First-principles data

r²SCAN+D4 predicts that Ga3Al3P4N2 in P3m1, trigonal has an atomic volume of 17 A^3/atom.

r²SCAN+rVV10 gives MoS in Pm an atomic volume of 17 A^3/atom.